Computed values

formula, method, volume of the conventional unit cell (Z = 4) [Å³], volume per atom [Å³]
CuAl2-type Ta2Ni, MACE-MPA-0 (machine-learned potential), 188.9, 15.74